DFT results

[PET-OMAD-S (machine-learned potential)] SnScMg2 (space group P4/mmm, No. 123), neutral scandium-on-tin antisite defect (Sc_Sn), 32-atom cell, from the pure elements: defect formation enthalpy ΔH_f = 2.27 eV
[PBEsol+DMFT at 600 K] CaFeO3 (space group Pnma), double counting: following, kelvin: 600: relative DMFT spectral weight of the magnetic ions at the poorer gap edge (taken as 0 for no gap or a gap set by a wide band) = 14 %
[HSE06 with spin–orbit coupling] Ba3TeS2 (space group P-3m1, No. 164), electrons in the conduction band: maximum power factor per unit relaxation time (PF/τ) at 300 K = 10 ×10¹⁰ W/(m K² s), maximum power factor per unit relaxation time (PF/τ) at 600 K = 29 ×10¹⁰ W/(m K² s), maximum power factor per unit relaxation time (PF/τ) at 900 K = 50 ×10¹⁰ W/(m K² s)
[DFT (r2SCAN)] Al3Ag5 (space group P1, No. 1): real part of the dielectric function at 633 nm = -17, ε″(633 nm) = 22
[DFT (r2SCAN)] Al4BaSb2O12 (space group I4/m, No. 87): density of states effective mass for electrons = 0.46 m0, effective density of states for electrons at T = 300 K = 7.9e+18 cm⁻³, ΔE to next CB = 0.92 eV, hole effective mass m_h* = 2.4 m0, m*_DOS,h = 2.3 m0, N_V (300 K) = 8.8e+19 cm⁻³
[r²SCAN+rVV10] P6/mmm TiB2(0001) on R-3c CaCO3(0001) (remark: this method failed a lab check: work of separation): ideal work of separation (W_sep) = 2.55 J m⁻²
[hybrid DFT (HSE06)] NaNbN2 (space group P2/c): calculated band gap = 2.24 eV
[DFT (r2SCAN)] Ba2GeSi3O10 (space group P21, No. 4): frequency of the highest polar LO mode = 1144 cm^-1